Calculated properties

crystal	space group	theory	result
C1 Ge1 O6 Sn1	#149	HSE06	cell volume (Z = 1) 79.89 Å³; volume per atom 8.877 Å³
O5 Sc2 W1	#14	r2SCAN	cell volume 728.3 Å³; number of formula units Z 8
Au1 La1 O2 S1	#4	MACE-MPA-0 (machine-learned potential)	cell volume 201.2 Å³; number of formula units Z 2
Bi4 Pb1 S7	#8	r²SCAN+rVV10	cell volume 625.2 Å³; number of formula units Z 2